First-principles data

In the lab, BiNbO4 (phase not stated) shows a density of 7.297 g/cm³ (from XRD lattice parameters).
Task: estimate the r2SCAN result for orthorhombic BiNbO₄ (bismuth niobate) in Cmc2₁.
Answer: energy above hull 25 meV/atom, cohesive energy 5.63 eV/atom, density 7.28 g/cm³ and formation energy with spin-orbit coupling -2.197 eV/atom

Q: What does r2SCAN give for cubic LiSbF₄ (lithium tetrafluoroantimonate) in P2₁3?
A: The energy above hull is 0.0 meV/atom, the cohesive energy is 3.99 eV/atom, the density is 4.24 g/cm³ and the formation energy with spin-orbit coupling is -2.713 eV/atom.